Rh2CdPb3 (space group Fmmm) | DFT (LDA) | unit cell volume: 535.4 Å³ | number of atoms in the cell: 24 | volume per atom: 22.31 Å³
Nb2SeS3Br4 (space group Cm) | PBE+D3(BJ) | conventional cell volume: 482.1 Å³ | number of atoms in the cell: 20
trigonal InGeS₃ (space group P3̄1m, No. 162) | r²SCAN+D3(BJ) | unit-cell volume (Z = 2): 227.5 Å³
cubic MgPdCuGe (space group F4̄3m, No. 216) | GAM | conventional cell volume (16 atoms): 245.2 Å³
Hf3TaC3N (space group Pm-3m) | DFT-r2SCAN | volume of the conventional unit cell (Z = 1): 94.88 Å³
rhombohedral LuPt₂Cu₃ (space group R3m, No. 160) | DFT-r2SCAN | conventional cell volume (hexagonal axes): 267.3 Å³ | number of formula units Z: 3
trigonal Pd₂NiSi₆ (space group P3̄m1, No. 164) | DFT-r2SCAN | volume of the conventional unit cell: 135.0 Å³ | number of formula units Z: 1 | volume per atom: 15.01 Å³
monoclinic Ba₃Zn₂Sn₄ (space group C2/m, No. 12) | PET-OMAD-S (machine-learned potential) | unit cell volume (18 atoms): 566.9 Å³
rhombohedral In₄PNSb₂ (space group R3m, No. 160) | PET-OMAD-S (machine-learned potential) | volume of the unit cell (hexagonal axes, 24 atoms): 644.5 Å³
rhombohedral Sc₂InHf₂N₅ (space group R3̄m, No. 166) | DFT-r2SCAN | cell volume V (hexagonal axes): 388.7 Å³ | number of formula units Z: 3
SnWMoSe6 (space group Cm) | rev-vdW-DF2 | unit cell volume (Z = 2): 406.6 Å³
orthorhombic MgBe₂O₃ (space group Imm2, No. 44) | DFT-HSE06 | cell volume V: 98.76 Å³ | number of atoms in the cell: 12 | volume per atom: 8.230 Å³
monoclinic Nb₂ReS₆ (space group Cm, No. 8) | vdW-DF-C09 | unit-cell volume: 318.5 Å³ | number of atoms in the cell: 18
rhombohedral ordered Cd₀.₈Zn₀.₂S₀.₄Te₀.₆ (space group R3m, No. 160) | DFT-HSE06 | unit cell volume (hexagonal axes): 897.8 Å³ | number of atoms in the cell: 30
Pt3In4 (space group R-3m) | DFT-r2SCAN | cell volume (hexagonal axes, Z = 3): 409.7 Å³
orthorhombic BeSiSb₂ (space group Aem2, No. 39) | TM | unit cell volume: 768.9 Å³ | number of atoms in the cell: 32
cubic Ba₆In₇O₁₆ (space group I4̄3d, No. 220) | DFT-r2SCAN | volume of the conventional unit cell (116 atoms): 2642 Å³ | volume per atom: 22.78 Å³
trigonal MgAs₂O₆ (space group P3̄1m, No. 162) | DFT-r2SCAN | cell volume: 89.46 Å³ | number of formula units Z: 1
tetragonal CoAl₄ (space group I4/mmm, No. 139) | DFT-PBEsol | cell volume (Z = 2): 142.7 Å³ | volume per atom: 14.27 Å³
triclinic Mn₇(PO₄)₆ (space group P1̄, No. 2) | r²SCAN+U | unit cell volume (37 atoms): 429.6 Å³
rhombohedral Sn₂Hg₂ZnS₅ (space group R3m, No. 160) | DFT-PBEsol | volume of the conventional unit cell (hexagonal axes): 799.3 Å³ | number of atoms in the cell: 30
tetragonal Rb₂MnI₄ (space group I4/mmm, No. 139) | DFT-r2SCAN | unit cell volume: 607.9 Å³ | number of atoms in the cell: 14
trigonal TiMoS₂Se₂ (space group P3m1, No. 156) | GFN1-xTB (tight binding) (remark: doubtful: it relaxed to a cell whose proportions differ from the given one's by over 8%) | cell volume: 223.2 Å³ | number of atoms in the cell: 12
orthorhombic CaMgF₄ (space group Cmcm, No. 63) | PET-MAD-S 1.6 (machine-learned potential) | unit-cell volume (Z = 4): 308.9 Å³ | volume per atom: 12.87 Å³